Simulation summary

* NaI (space group Fm-3m), n-type carriers: HSE06 + SOC thermoelectric power at 900 K and a carrier density of 1e+18 cm⁻³ -470 μV K⁻¹, thermoelectric power at 900 K and a carrier density of 1e+19 cm⁻³ -275 μV K⁻¹, thermoelectric power at 900 K and a carrier density of 1e+20 cm⁻³ -109 μV K⁻¹
* As2SeS2 (space group R-3m), hole carriers: r²SCAN + SOC (remark: The undoped crystal's own electrons and holes change the coefficient by 10 μV/K or more up to 10¹⁹ per cm³ at 900 K, and the second set's often at heavier doping and lower temperature too. Those values hang on the gap, and on giving electrons and holes the same relaxation time. r2SCAN usually makes a gap too narrow. HSE06 gives these bands a gap of 1.16 eV) thermoelectric power at 900 K and a carrier density of 1e+19 cm⁻³ 519 μV K⁻¹, thermoelectric power at 900 K and a carrier density of 1e+20 cm⁻³ 359 μV K⁻¹, thermoelectric power at 900 K and a carrier density of 1e+21 cm⁻³ 172 μV K⁻¹
* double perovskite Ba2DySbO6, n-type carriers: r²SCAN + SOC thermoelectric power at 900 K and a carrier density of 1e+18 cm⁻³ -565 μV K⁻¹, thermoelectric power at 900 K and a carrier density of 1e+19 cm⁻³ -371 μV K⁻¹, thermoelectric power at 900 K and a carrier density of 1e+20 cm⁻³ -206 μV K⁻¹, thermoelectric power at 900 K and a carrier density of 1e+21 cm⁻³ -102 μV K⁻¹
* AgGa5Se4S4 (space group P-42m), n-type carriers: r²SCAN + SOC (remark: The undoped crystal's own electrons and holes change the coefficient by 10 μV/K or more up to 10¹⁸ per cm³ at 900 K, and the second set's often at heavier doping and lower temperature too. Those values hang on the gap, and on giving electrons and holes the same relaxation time. r2SCAN usually makes a gap too narrow. HSE06 gives these bands a gap of 1.49 eV) thermoelectric power at 900 K and a carrier density of 1e+18 cm⁻³ -458 μV K⁻¹, thermoelectric power at 900 K and a carrier density of 1e+19 cm⁻³ -292 μV K⁻¹, thermoelectric power at 900 K and a carrier density of 1e+20 cm⁻³ -158 μV K⁻¹
* LaScO2S (space group P4mm), n-type carriers: r²SCAN + SOC thermoelectric power at 900 K and a carrier density of 1e+18 cm⁻³ -746 μV K⁻¹, thermoelectric power at 900 K and a carrier density of 1e+19 cm⁻³ -548 μV K⁻¹, thermoelectric power at 900 K and a carrier density of 1e+20 cm⁻³ -354 μV K⁻¹, thermoelectric power at 900 K and a carrier density of 1e+21 cm⁻³ -186 μV K⁻¹
* BiSbS3 (space group Pnma), n-type carriers: HSE06 + SOC thermoelectric power at 900 K and a carrier density of 1e+18 cm⁻³ -603 μV K⁻¹, thermoelectric power at 900 K and a carrier density of 1e+19 cm⁻³ -406 μV K⁻¹, thermoelectric power at 900 K and a carrier density of 1e+20 cm⁻³ -212 μV K⁻¹, thermoelectric power at 900 K and a carrier density of 1e+21 cm⁻³ -51 μV K⁻¹
* GeSiS4 (space group I-4), hole carriers: r²SCAN + SOC thermoelectric power at 900 K and a carrier density of 1e+18 cm⁻³ 830 μV K⁻¹, thermoelectric power at 900 K and a carrier density of 1e+19 cm⁻³ 631 μV K⁻¹, thermoelectric power at 900 K and a carrier density of 1e+20 cm⁻³ 433 μV K⁻¹, thermoelectric power at 900 K and a carrier density of 1e+21 cm⁻³ 239 μV K⁻¹
* Ba3In2O5Se (space group P4/mmm), n-type carriers: r²SCAN + SOC (remark: The undoped crystal's own electrons and holes change the coefficient by 10 μV/K or more up to 10¹⁸ per cm³ at 900 K, and the second set's often at heavier doping and lower temperature too. Those values hang on the gap, and on giving electrons and holes the same relaxation time. r2SCAN usually makes a gap too narrow. HSE06 gives these bands a gap of 1.31 eV) thermoelectric power at 900 K and a carrier density of 1e+18 cm⁻³ -414 μV K⁻¹, thermoelectric power at 900 K and a carrier density of 1e+19 cm⁻³ -255 μV K⁻¹, thermoelectric power at 900 K and a carrier density of 1e+20 cm⁻³ -98 μV K⁻¹
* CuCoPtS4 (space group Imma), n-type carriers: r²SCAN + SOC (remark: The undoped crystal's own electrons and holes change the coefficient by 10 μV/K or more up to 10¹⁸ per cm³ at 600 K and up to 10¹⁹ at 900 K, and the second set's often at heavier doping and lower temperature too. Those values hang on the gap, and on giving electrons and holes the same relaxation time. r2SCAN usually makes a gap too narrow. HSE06 gives these bands a gap of 1.16 eV) thermoelectric power at 900 K and a carrier density of 1e+18 cm⁻³ -317 μV K⁻¹, thermoelectric power at 900 K and a carrier density of 1e+19 cm⁻³ -410 μV K⁻¹, thermoelectric power at 900 K and a carrier density of 1e+20 cm⁻³ -373 μV K⁻¹, thermoelectric power at 900 K and a carrier density of 1e+21 cm⁻³ -194 μV K⁻¹
* half-Heusler LiZnSb, hole carriers: r²SCAN + SOC (remark: The undoped crystal's own electrons and holes change the coefficient by 10 μV/K or more up to 10¹⁸ per cm³ at 900 K, and the second set's often at heavier doping and lower temperature too. Those values hang on the gap, and on giving electrons and holes the same relaxation time. r2SCAN usually makes a gap too narrow. HSE06 gives these bands a gap of 1.17 eV) thermoelectric power at 900 K and a carrier density of 1e+18 cm⁻³ 512 μV K⁻¹, thermoelectric power at 900 K and a carrier density of 1e+19 cm⁻³ 354 μV K⁻¹, thermoelectric power at 900 K and a carrier density of 1e+20 cm⁻³ 179 μV K⁻¹
* Ba2AgCuS2F2 (space group P-4m2), electrons: HSE06 + SOC thermoelectric power at 900 K and a carrier density of 1e+18 cm⁻³ -518 μV K⁻¹, thermoelectric power at 900 K and a carrier density of 1e+19 cm⁻³ -322 μV K⁻¹, thermoelectric power at 900 K and a carrier density of 1e+20 cm⁻³ -144 μV K⁻¹
* PON (space group Cc), hole carriers: r²SCAN + SOC thermoelectric power at 900 K and a carrier density of 1e+18 cm⁻³ 764 μV K⁻¹, thermoelectric power at 900 K and a carrier density of 1e+19 cm⁻³ 566 μV K⁻¹, thermoelectric power at 900 K and a carrier density of 1e+20 cm⁻³ 370 μV K⁻¹, thermoelectric power at 900 K and a carrier density of 1e+21 cm⁻³ 190 μV K⁻¹
* ZnGa2Se4 (space group P-42m), hole carriers: HSE06 + SOC thermoelectric power at 900 K and a carrier density of 1e+18 cm⁻³ 729 μV K⁻¹, thermoelectric power at 900 K and a carrier density of 1e+19 cm⁻³ 531 μV K⁻¹, thermoelectric power at 900 K and a carrier density of 1e+20 cm⁻³ 337 μV K⁻¹, thermoelectric power at 900 K and a carrier density of 1e+21 cm⁻³ 165 μV K⁻¹
* SrNb2O6 (space group C2/m), n-type carriers: HSE06 + SOC thermoelectric power at 900 K and a carrier density of 1e+18 cm⁻³ -720 μV K⁻¹, thermoelectric power at 900 K and a carrier density of 1e+19 cm⁻³ -522 μV K⁻¹, thermoelectric power at 900 K and a carrier density of 1e+20 cm⁻³ -326 μV K⁻¹, thermoelectric power at 900 K and a carrier density of 1e+21 cm⁻³ -153 μV K⁻¹
* Na3TaF8 (space group C2/c), hole carriers: HSE06 + SOC (remark: The holes are so heavy that they may hop rather than move in bands, which the calculation assumes) thermoelectric power at 900 K and a carrier density of 1e+18 cm⁻³ 854 μV K⁻¹, thermoelectric power at 900 K and a carrier density of 1e+19 cm⁻³ 656 μV K⁻¹, thermoelectric power at 900 K and a carrier density of 1e+20 cm⁻³ 457 μV K⁻¹, thermoelectric power at 900 K and a carrier density of 1e+21 cm⁻³ 257 μV K⁻¹
* Tl2TiO3 (space group Pnma), electrons: HSE06 + SOC thermoelectric power at 900 K and a carrier density of 1e+18 cm⁻³ -575 μV K⁻¹, thermoelectric power at 900 K and a carrier density of 1e+19 cm⁻³ -380 μV K⁻¹, thermoelectric power at 900 K and a carrier density of 1e+20 cm⁻³ -208 μV K⁻¹, thermoelectric power at 900 K and a carrier density of 1e+21 cm⁻³ -89 μV K⁻¹
* La2ZrO5 (space group Pnma), n-type carriers: r²SCAN + SOC thermoelectric power at 900 K and a carrier density of 1e+18 cm⁻³ -765 μV K⁻¹, thermoelectric power at 900 K and a carrier density of 1e+19 cm⁻³ -566 μV K⁻¹, thermoelectric power at 900 K and a carrier density of 1e+20 cm⁻³ -368 μV K⁻¹, thermoelectric power at 900 K and a carrier density of 1e+21 cm⁻³ -167 μV K⁻¹
* B8O (space group Cm), n-type carriers: HSE06 + SOC thermoelectric power at 900 K and a carrier density of 1e+18 cm⁻³ -734 μV K⁻¹, thermoelectric power at 900 K and a carrier density of 1e+19 cm⁻³ -536 μV K⁻¹, thermoelectric power at 900 K and a carrier density of 1e+20 cm⁻³ -339 μV K⁻¹, thermoelectric power at 900 K and a carrier density of 1e+21 cm⁻³ -149 μV K⁻¹
* stannite Cu2CdGeSe4 (space group I-42m), n-type carriers: r²SCAN + SOC (remark: The undoped crystal's own electrons and holes change the coefficient by 10 μV/K or more up to 10¹⁸ per cm³ at 600 K and up to 10¹⁹ at 900 K, and the second set's often at heavier doping and lower temperature too. Those values hang on the gap, and on giving electrons and holes the same relaxation time. r2SCAN usually makes a gap too narrow. HSE06 gives these bands a gap of 0.82 eV) thermoelectric power at 900 K and a carrier density of 1e+18 cm⁻³ -81 μV K⁻¹, thermoelectric power at 900 K and a carrier density of 1e+19 cm⁻³ -113 μV K⁻¹, thermoelectric power at 900 K and a carrier density of 1e+20 cm⁻³ -117 μV K⁻¹
* IrF3 (space group R-3c), hole carriers: HSE06 + SOC thermoelectric power at 900 K and a carrier density of 1e+18 cm⁻³ 839 μV K⁻¹, thermoelectric power at 900 K and a carrier density of 1e+19 cm⁻³ 641 μV K⁻¹, thermoelectric power at 900 K and a carrier density of 1e+20 cm⁻³ 443 μV K⁻¹, thermoelectric power at 900 K and a carrier density of 1e+21 cm⁻³ 246 μV K⁻¹
* KPrPdO3 (space group C2/m), hole carriers: r²SCAN + SOC (remark: The undoped crystal's own electrons and holes change the coefficient by 10 μV/K or more up to 10¹⁸ per cm³ at 600 K and up to 10²⁰ at 900 K, and the second set's often at heavier doping and lower temperature too. Those values, of which some even have their sign reversed, hang on the gap, and on giving electrons and holes the same relaxation time. r2SCAN usually makes a gap too narrow. In the DFT code and without spin-orbit coupling, HSE06 gives these bands a gap of 2.33 eV) thermoelectric power at 900 K and a carrier density of 1e+18 cm⁻³ -361 μV K⁻¹, thermoelectric power at 900 K and a carrier density of 1e+19 cm⁻³ -21 μV K⁻¹, thermoelectric power at 900 K and a carrier density of 1e+20 cm⁻³ 408 μV K⁻¹, thermoelectric power at 900 K and a carrier density of 1e+21 cm⁻³ 224 μV K⁻¹
* SrSi6N8 (space group Imm2), n-type carriers: HSE06 + SOC thermoelectric power at 900 K and a carrier density of 1e+18 cm⁻³ -683 μV K⁻¹, thermoelectric power at 900 K and a carrier density of 1e+19 cm⁻³ -485 μV K⁻¹, thermoelectric power at 900 K and a carrier density of 1e+20 cm⁻³ -288 μV K⁻¹, thermoelectric power at 900 K and a carrier density of 1e+21 cm⁻³ -106 μV K⁻¹
* GaTaO4 (space group I41md), hole carriers: HSE06 + SOC thermoelectric power at 900 K and a carrier density of 1e+18 cm⁻³ 714 μV K⁻¹, thermoelectric power at 900 K and a carrier density of 1e+19 cm⁻³ 516 μV K⁻¹, thermoelectric power at 900 K and a carrier density of 1e+20 cm⁻³ 320 μV K⁻¹, thermoelectric power at 900 K and a carrier density of 1e+21 cm⁻³ 142 μV K⁻¹
* MgCdTeSe (space group I212121), electrons: r²SCAN + SOC thermoelectric power at 900 K and a carrier density of 1e+18 cm⁻³ -421 μV K⁻¹, thermoelectric power at 900 K and a carrier density of 1e+19 cm⁻³ -231 μV K⁻¹, thermoelectric power at 900 K and a carrier density of 1e+20 cm⁻³ -85 μV K⁻¹